Calculated properties

DFT (LDA) run on NaZn2Al2 (I4/mmm) finished: volume of the conventional unit cell = 181.4 Å³, number of formula units Z = 2, volume per atom = 18.14 Å³
DFT (r2SCAN) run on Ba3Mo2O9 (R-3c) finished: volume of the conventional unit cell (hexagonal axes, 84 atoms) = 1240 Å³